r2SCAN+U shifted to the HSE06 gap predicts that LiCrV(P2O7)2 (P1, no. 1) has a principal refractive index at 589 nm (54° from b) of 1.76, a principal refractive index at 589 nm (42° from b) of 1.86 and a n (λ = 589 nm, E at 39° to c) of 1.88.
r2SCAN+U shifted to the HSE06 gap predicts that K3FeO4 (Pnma, no. 62) has an index of refraction for a-polarized light (589 nm) of 1.89, a b-axis refractive index at 589 nm of 2.44 and an index of refraction for c-polarized light (589 nm) of 1.93.